Calculated properties

We ran LDA on Co<sub>2</sub>Au<sub>3</sub>In<sub>3</sub> in P3m1 and found that its unit cell volume (8 atoms) is 151.5 Å³.
When Zr<sub>2</sub>GeO<sub>6</sub> in C2 is calculated with r2SCAN, the unit cell volume is 395.6 Å³, the number of atoms in the cell is 36 and the volume per atom is 10.99 Å³.
When GeSiN<sub>2</sub>O in Cm is calculated with SevenNet-0 (machine-learned potential), the unit cell volume is 261.4 Å³ and the number of formula units Z is 4.
When Ba<sub>2</sub>Mg<sub>2</sub>BiAsH<sub>2</sub> in P2<sub>1</sub>/m is calculated with WC, the unit cell volume (Z = 2) is 384.7 Å³.
We ran MACE-MPA-0 (machine-learned potential) on Ti3ZrO in Pm-3m and found that its unit cell volume (5 atoms) is 76.30 Å³ and its volume per atom is 15.26 Å³.
When Li2CaZrF8 in P-1 is calculated with HSE06, the unit cell volume is 158.5 Å³ and the number of formula units Z is 1.
We ran MACE-MPA-0 (machine-learned potential) on orthorhombic InGaAl₂NAs₃ in Amm2 and found that its unit cell volume is 340.0 Å³ and its number of atoms in the cell is 16.
We ran r²SCAN+rVV10 on Cu<sub>2</sub>ZnSnTe<sub>2</sub>Se<sub>2</sub> in Fmm2 and found that its unit cell volume is 813.8 Å³ and its number of atoms in the cell is 32.
We ran r²SCAN+D3(BJ) on Na<sub>2</sub>S in P4<sub>2</sub>/mnm and found that its unit cell volume is 158.6 Å³, its number of atoms in the cell is 6 and its volume per atom is 26.43 Å³.
We ran PET-MAD-S 1.6 (machine-learned potential) on TiNbGe<sub>2</sub>Si<sub>2</sub> in C2 and found that its unit cell volume is 180.9 Å³ and its number of formula units Z is 2.
When CsCl-type CoSi in Pm-3m is calculated with LDA, the unit cell volume is 20.25 Å³ and the number of formula units Z is 1.
We ran PBE on SnSi<sub>3</sub>CGe<sub>3</sub> in Cm and found that its unit cell volume (Z = 2) is 322.6 Å³.